First-principles data

When ordered Ga₀.₅Al₀.₅N (P4̄m2, no. 115) (at 5 GPa) is calculated with r2SCAN, the lowest optical phonon frequency at Γ (imaginary shown as negative) is 178.0 cm^-1, the Tr(κ_L)/3 at 300 K is 128.9 W/(m K), the phonon thermal conductivity κ_ph in the plane normal to c at 300 K is 150.1 W/(m K), the lattice thermal conductivity in the c direction at 300 K is 86.55 W/(m K) and the direction-averaged lattice contribution to the thermal conductivity at 300 K with every element isotopically pure is 140.2 W/(m K).
We ran r²SCAN+rVV10 on Cs₃Pu₂Cl₈ (P1̄, no. 2) and found that its electron density-of-states effective mass is 7.1 m_0, its effective density of states for electrons at T = 300 K is 4.8e+20 cm⁻³, its energy offset of the next same-spin conduction band is 0.17 eV, its energy offset to the CBM of the other spin channel is 1.34 eV, its m_h* (DOS) is 14 m_0 and its VB effective density of states at 300 K is 1.3e+21 cm⁻³.
We ran r²SCAN+rVV10 with HSE06 band edges on substitutional iridium on the tungsten site (Ir_W) in 2H-tungsten(IV) selenide (remark: further charges may be stable) and found that its donor level (1+/0) above E_v is 0.68 eV, its donor level (1+/0) below E_c is 0.82 eV, its acceptor level (0/1-) above E_v is 0.88 eV and its acceptor level (0/1-) below E_c is 0.62 eV.
When a neutral Pb-on-Ga antisite (site 1 of 2) in Ga2PbBr6 (R3) (36-atom cell) is calculated with r²SCAN+rVV10, the total spin moment per cell is 1 μB and the maximum site-projected spin moment is 0.342 μB.
When a Ni₂Si(001)/ferroelectric orthorhombic HfO₂(110) stack is calculated with r²SCAN+rVV10 (remark: this method failed a lab check: work of separation), the work of separation per unit area is 2.43 J m-2.
When a gallium interstitial (Gaᵢ) in strontium gallate (P2₁, no. 4) is calculated with HSE06, the transition level (3+/1+) above E_v is 2.86 eV and the transition level (3+/1+) below E_c is 1.95 eV.
When a (001)-oriented surface of Eu₂Cu(SO₄)₂(TeO₃)₂ (P1̄, no. 2) (Eu-terminated, with O beneath) is calculated with r2SCAN, the magnetization integrated within the sphere around each topmost Eu atom is 6.06 μB and the magnetization integrated within the sphere around each topmost Cu atom is 0.56 μB.
We ran r2SCAN on Os₂TaAl (P4/mmm, no. 123) and found that its volumetric mass density is 16.51 g/cm³, its cohesive energy per atom is 7.53 eV atom⁻¹ and its density of states at the Fermi level is 0.074 per eV per atom.
We ran HSE06 on C₂₀H₃₀N₂O₆P₂ (P1̄, no. 2) and found that its calculated lowest direct bandgap is 4.46 eV and its calculated electronic band gap E_g with SOC included is 4.41 eV.
We ran r2SCAN on CaAl2B2O7 (R32) and found that its lowest optical phonon frequency at Γ (imaginary shown as negative) is 28.76 cm^-1, its Tr(κ_L)/3 at 300 K is 4.019 W/(m K), its phonon thermal conductivity κ_ph in the plane normal to c at 300 K is 4.363 W/(m K), its lattice thermal conductivity in the c direction at 300 K is 3.333 W/(m K) and its direction-averaged lattice contribution to the thermal conductivity at 300 K with every element isotopically pure is 4.027 W/(m K).
We ran r²SCAN+rVV10 on Tl₂HgGeSe₄ (I4̄2m, no. 121) and found that its in-plane (ab) hole effective mass is 0.45 m_0 and its hole effective mass along the c axis is 2.3 m_0.
We ran r²SCAN+rVV10 on Y₆SnGe₂Te₃ (C2/m, no. 12) and found that its real part of the relative permittivity at 633 nm is 5.9 and its ε_2 at 633 nm is 11.
When Nb₄V₂Si₅ (Ibam, no. 72) is calculated with r2SCAN, the unscreened Drude ħω_p is 2.65 eV, the lowest unscreened intraband plasma energy over electric-field directions is 2.00 eV, the lowest volume plasmon energy E_p is 21.06 eV, the solar absorptivity of the opaque material is 44 %, the daylight transmittance of a 10 nm film is 23 % and the hyperbolic window width is 0.00 eV.
We ran r2SCAN on BaZrWN₄ (P2₁/m, no. 11) and found that its mean atoms-in-molecules (AIM) basin volume for Ba is 26.9 Å³, its mean atoms-in-molecules (AIM) basin volume for Zr is 11.7 Å³, its mean atoms-in-molecules (AIM) basin volume for W is 11.8 Å³ and its mean atoms-in-molecules (AIM) basin volume for N is 17.3 Å³.
When the In₀.₇₅Al₀.₂₅P/GaP₀.₇₅Sb₀.₂₅ interface (substrate: GaAs(001)) is calculated with HSE06+SOC, the valence band offset (first layer relative to the second layer) is -0.579 eV, the calculated band gap of the first layer is 2.002 eV and the calculated band gap of the second layer is 1.469 eV.
When a sheet of InSbSe₃ (P3m1, no. 156) (1-layer slab) is calculated with PET-MAD-S 1.6+D3(BJ) (machine-learned potential), the cleavage energy is 0.37 J m-2.